Simulation summary

Mg3PtCu2 (P-3m1) was studied in DFT-r2SCAN, where its interband ε2 (0.5 eV) equals 80, its interband ε2 (0.75 eV) equals 34, its interband ε2 (1 eV) equals 32, its interband ε2 (1.25 eV) equals 17, its interband ε2 (1.5 eV) equals 14 and its interband ε2 (2 eV) equals 12.
Ca2CuIn8 (P4/mmm) was studied in DFT-r2SCAN, where its interband ε2 (3 eV) equals 6.9 and its interband ε2 (5 eV) equals 4.3.
CaRh2IrC (P4/mmm) was studied in DFT-r2SCAN, where its interband ε2 (0.5 eV) equals 19, its interband ε2 (0.75 eV) equals 25, its interband ε2 (1 eV) equals 21, its interband ε2 (1.25 eV) equals 24, its interband ε2 (1.5 eV) equals 24 and its interband ε2 (2 eV) equals 24.
Within DFT-r2SCAN, Y12Pd6In (Im-3) is found to have an interband ε2 (0.5 eV) of 55, an interband ε2 (0.75 eV) of 40, an interband ε2 (1 eV) of 42, an interband ε2 (1.25 eV) of 36, an interband ε2 (1.5 eV) of 25 and an interband ε2 (2 eV) of 18.
Zr3Ru2RhGa3 (P-62m) was studied in DFT-r2SCAN, where its interband ε2 (3 eV) equals 18 and its interband ε2 (5 eV) equals 13.
Within DFT-r2SCAN, Y6C2PTe3 (C2/m) is found to have an interband ε2 (0.5 eV) of 3.5, an interband ε2 (0.75 eV) of 0.91, an interband ε2 (1 eV) of 0.31, an interband ε2 (1.25 eV) of 0.12, an interband ε2 (1.5 eV) of 1.1 and an interband ε2 (2 eV) of 8.4.
BaLa5S6 (C2/m) was studied in r²SCAN+rVV10, where its interband ε2 (3 eV) equals 1.4 and its interband ε2 (5 eV) equals 3.6.
Ni2B (Pnma) was studied in DFT-r2SCAN, where its interband ε2 (0.5 eV) equals 95, its interband ε2 (0.75 eV) equals 52, its interband ε2 (1 eV) equals 31, its interband ε2 (1.25 eV) equals 24, its interband ε2 (1.5 eV) equals 22 and its interband ε2 (2 eV) equals 24.
FrAuTl2 (Cmcm) was studied in DFT-r2SCAN, where its interband ε2 (0.5 eV) equals 34, its interband ε2 (0.75 eV) equals 13, its interband ε2 (1 eV) equals 10, its interband ε2 (1.25 eV) equals 13, its interband ε2 (1.5 eV) equals 17 and its interband ε2 (2 eV) equals 12.
Within DFT-r2SCAN, CaRhPt2B (P4/mmm) is found to have an interband ε2 (3 eV) of 10 and an interband ε2 (5 eV) of 5.3.
LaScCu2Si2 (P-3m1) was studied in DFT-r2SCAN, where its interband ε2 (3 eV) equals 10 and its interband ε2 (5 eV) equals 8.2.
TiMnRuGe (I-4m2) was studied in DFT-r2SCAN, where its interband ε2 (0.5 eV) equals 59, its interband ε2 (0.75 eV) equals 41, its interband ε2 (1 eV) equals 35, its interband ε2 (1.25 eV) equals 29, its interband ε2 (1.5 eV) equals 25 and its interband ε2 (2 eV) equals 23.
Ni4Cu2Si7 (C2/m) was studied in DFT-r2SCAN, where its interband ε2 (3 eV) equals 17 and its interband ε2 (5 eV) equals 9.6.
Y3Cu4Al7 (C2/m) was studied in DFT-r2SCAN, where its interband ε2 (3 eV) equals 15 and its interband ε2 (5 eV) equals 7.6.
Y4RhZn2Al (R-3m) was studied in DFT-r2SCAN, where its interband ε2 (0.5 eV) equals 68, its interband ε2 (0.75 eV) equals 43, its interband ε2 (1 eV) equals 27, its interband ε2 (1.25 eV) equals 18, its interband ε2 (1.5 eV) equals 18 and its interband ε2 (2 eV) equals 15.
Within DFT-r2SCAN, orthorhombic OsB2 is found to have an interband ε2 (0.5 eV) of 7.2, an interband ε2 (0.75 eV) of 9.7, an interband ε2 (1 eV) of 11, an interband ε2 (1.25 eV) of 15, an interband ε2 (1.5 eV) of 21 and an interband ε2 (2 eV) of 26.
Ca2Pd3P4 (I4/mmm) was studied in DFT-r2SCAN, where its interband ε2 (0.5 eV) equals 37, its interband ε2 (0.75 eV) equals 37, its interband ε2 (1 eV) equals 27, its interband ε2 (1.25 eV) equals 21, its interband ε2 (1.5 eV) equals 19 and its interband ε2 (2 eV) equals 12.
Within DFT-r2SCAN, La2Rh4SnAs3 (P-4m2) is found to have an interband ε2 (3 eV) of 12 and an interband ε2 (5 eV) of 9.4.
Within DFT-r2SCAN, Y4ScMg (P4/mmm) is found to have an interband ε2 (0.5 eV) of 41, an interband ε2 (0.75 eV) of 30, an interband ε2 (1 eV) of 32, an interband ε2 (1.25 eV) of 24, an interband ε2 (1.5 eV) of 17 and an interband ε2 (2 eV) of 16.
Mg2AlSi (P21/m) was studied in DFT-r2SCAN, where its interband ε2 (0.5 eV) equals 34, its interband ε2 (0.75 eV) equals 29, its interband ε2 (1 eV) equals 31, its interband ε2 (1.25 eV) equals 33, its interband ε2 (1.5 eV) equals 34 and its interband ε2 (2 eV) equals 39.
Within DFT-r2SCAN, La2Cu2SnGe (P-6m2) is found to have an interband ε2 (0.5 eV) of 6.6, an interband ε2 (0.75 eV) of 17, an interband ε2 (1 eV) of 32, an interband ε2 (1.25 eV) of 36, an interband ε2 (1.5 eV) of 20 and an interband ε2 (2 eV) of 14.
Pr2Co2SiC (Immm) was studied in DFT-r2SCAN, where its interband ε2 (3 eV) equals 8.5 and its interband ε2 (5 eV) equals 9.5.
LaAg2Au2 (I4/mmm) was studied in DFT-r2SCAN, where its interband ε2 (3 eV) equals 6.0 and its interband ε2 (5 eV) equals 7.4.
Within DFT-r2SCAN, LaRhGa (Pnma) is found to have an interband ε2 (0.5 eV) of 53, an interband ε2 (0.75 eV) of 33, an interband ε2 (1 eV) of 30, an interband ε2 (1.25 eV) of 26, an interband ε2 (1.5 eV) of 21 and an interband ε2 (2 eV) of 21.
Cu2GaAl2 (Pmmn) was studied in DFT-r2SCAN, where its interband ε2 (0.5 eV) equals 29, its interband ε2 (0.75 eV) equals 25, its interband ε2 (1 eV) equals 30, its interband ε2 (1.25 eV) equals 32, its interband ε2 (1.5 eV) equals 29 and its interband ε2 (2 eV) equals 33.
SrAg3Zn2 (Cmcm) was studied in DFT-r2SCAN, where its interband ε2 (0.5 eV) equals 74, its interband ε2 (0.75 eV) equals 44, its interband ε2 (1 eV) equals 38, its interband ε2 (1.25 eV) equals 34, its interband ε2 (1.5 eV) equals 27 and its interband ε2 (2 eV) equals 14.
Within DFT-r2SCAN, TiNbCu2Sn4 (P4mm) is found to have an interband ε2 (3 eV) of 21 and an interband ε2 (5 eV) of 13.
Within DFT-r2SCAN, Mg2Ir3P (R-3m) is found to have an interband ε2 (3 eV) of 15 and an interband ε2 (5 eV) of 5.3.
Within DFT-r2SCAN, Ag2Al13 (P-1) is found to have an interband ε2 (3 eV) of 9.6 and an interband ε2 (5 eV) of 1.9.
Within DFT-r2SCAN, Sc3CoC4 (Immm) is found to have an interband ε2 (0.5 eV) of 34, an interband ε2 (0.75 eV) of 14, an interband ε2 (1 eV) of 13, an interband ε2 (1.25 eV) of 15, an interband ε2 (1.5 eV) of 16 and an interband ε2 (2 eV) of 18.
CaNi4Zn (P-6m2) was studied in DFT-r2SCAN, where its interband ε2 (3 eV) equals 9.6 and its interband ε2 (5 eV) equals 5.9.
Within r²SCAN+rVV10, La5SbS4 (I4/mmm) is found to have an interband ε2 (3 eV) of 3.6 and an interband ε2 (5 eV) of 5.4.